Calculated properties

With r²SCAN, we obtain for Zr2IrZn6 (space group #164) an optical dielectric constant (real part, 633 nm) of -0.24 and an absorptive part ε2 of the complex permittivity for 633 nm light of 19.